{"compound": "Cr3Pt2N2", "space_group": "No. 164", "method": "PBEsol", "unit cell volume [Å³]": 72.73, "number of atoms in the cell": 7, "volume per atom [Å³]": 10.39}
{"compound": "Cd2Zn3S5", "space_group": "No. 160", "method": "PET-OMAD-S (machine-learned potential)", "volume of the unit cell (hexagonal axes) [Å³]": 640.4, "number of atoms in the cell": 30, "volume per atom [Å³]": 21.35}
{"compound": "La4O4Te3I4", "space_group": "No. 3", "method": "r²SCAN+rVV10", "volume of the unit cell [Å³]": 485.9, "number of atoms in the cell": 15, "volume per atom [Å³]": 32.39}
{"compound": "ScPb2VO6", "space_group": "Amm2", "method": "PET-MAD-S 1.6 (machine-learned potential)", "unit cell volume (20 atoms) [Å³]": 273.1}
{"compound": "La4Y2O9", "space_group": "No. 156", "method": "PET-OMAD-S (machine-learned potential)", "cell volume (Z = 1) [Å³]": 229.3, "volume per atom [Å³]": 15.28}
{"compound": "AuCd4", "space_group": "No. 139", "method": "PBEsol", "cell volume (10 atoms) [Å³]": 198.3, "volume per atom [Å³]": 19.83}
{"compound": "La2IrPtC", "space_group": "No. 123", "method": "r2SCAN", "unit cell volume [Å³]": 108.5, "number of formula units Z": 1}
{"compound": "LiBa3LaSi2N6", "space_group": "No. 9", "method": "r2SCAN", "volume of the unit cell (52 atoms) [Å³]": 915.2}
{"compound": "V2Se3", "space_group": "No. 12", "method": "r²SCAN+rVV10", "unit-cell volume [Å³]": 404.0, "number of formula units Z": 4, "volume per atom [Å³]": 20.20}
{"compound": "WMoO6", "space_group": "No. 129", "method": "PBEsol", "unit cell volume [Å³]": 223.0, "number of atoms in the cell": 16}
{"compound": "Ge7Sb", "space_group": "R3m", "method": "HSE06", "remark": "doubtful", "unit-cell volume (hexagonal axes, Z = 3) [Å³]": 490.8}
{"compound": "rock-salt SrS", "space_group": "Fm-3m", "method": "PBEsol", "conventional cell volume (8 atoms) [Å³]": 213.5, "volume per atom [Å³]": 26.68}
{"compound": "NaMn2AsTe", "space_group": "No. 107", "method": "r²SCAN+rVV10", "unit-cell volume (Z = 2) [Å³]": 241.1}
{"compound": "KPO3", "space_group": "No. 160", "method": "SCAN", "unit cell volume (hexagonal axes, Z = 3) [Å³]": 246.6, "volume per atom [Å³]": 16.44}
{"compound": "Sr3Bi2Te2S4", "space_group": "No. 166", "method": "r²SCAN+rVV10", "volume of the conventional unit cell (hexagonal axes) [Å³]": 972.5, "number of formula units Z": 3, "volume per atom [Å³]": 29.47}
{"compound": "Al2Te2Se", "space_group": "No. 44", "method": "r2SCAN", "unit cell volume (Z = 2) [Å³]": 306.4}
{"compound": "BaZrSiO5", "space_group": "No. 15", "method": "r2SCAN", "volume of the conventional unit cell [Å³]": 460.3, "number of atoms in the cell": 32, "volume per atom [Å³]": 14.38}
{"compound": "KNa5P2", "space_group": "No. 187", "method": "PBEsol", "unit cell volume [Å³]": 202.6, "number of formula units Z": 1}
{"compound": "cubic RbCaF3", "method": "vdW-DF3-opt2", "unit-cell volume [Å³]": 87.85, "number of atoms in the cell": 5}
{"compound": "Be2CdZnTe2Se2", "space_group": "Cm", "method": "PBE+D3(BJ)", "cell volume [Å³]": 374.1, "number of formula units Z": 2}
{"compound": "Sr3La2Te2O12", "space_group": "P21/c", "method": "r2SCAN", "cell volume (Z = 2) [Å³]": 575.3}
{"compound": "Ta2Mo2S7Se", "space_group": "P3m1", "method": "PBE+D3(BJ)", "unit cell volume [Å³]": 220.2, "number of formula units Z": 1}
{"compound": "Zr2SnC MAX phase", "method": "r2SCAN", "unit-cell volume (8 atoms) [Å³]": 144.6, "volume per atom [Å³]": 18.08}
{"compound": "AuBiS2", "space_group": "No. 166", "method": "WC", "cell volume (hexagonal axes, Z = 3) [Å³]": 338.9}
{"compound": "Ru3Cu", "space_group": "No. 47", "method": "r2SCAN", "cell volume (4 atoms) [Å³]": 52.41, "volume per atom [Å³]": 13.10}
{"compound": "CuAl3", "space_group": "C2/m", "method": "EAM (force field)", "unit cell volume (8 atoms) [Å³]": 112.4}
{"compound": "In4B9N13", "space_group": "No. 187", "method": "r2SCAN", "conventional cell volume (Z = 3) [Å³]": 910.3, "volume per atom [Å³]": 11.67}
{"compound": "PbSn4SeTe4", "space_group": "No. 139", "method": "rev-vdW-DF2", "unit cell volume [Å³]": 659.0, "number of formula units Z": 2, "volume per atom [Å³]": 32.95}
{"compound": "MgMn2Ga", "space_group": "No. 139", "method": "r2SCAN", "volume of the unit cell [Å³]": 125.8, "number of atoms in the cell": 8}
{"compound": "PbGeCTe", "space_group": "No. 156", "method": "LDA", "cell volume V [Å³]": 82.15, "number of formula units Z": 1, "volume per atom [Å³]": 20.54}
{"compound": "CaAu5", "space_group": "No. 216", "method": "r2SCAN", "unit cell volume (Z = 4) [Å³]": 473.5}
{"compound": "PbZrO3", "space_group": "No. 62", "method": "SevenNet-0 (machine-learned potential)", "unit cell volume (Z = 4) [Å³]": 292.0}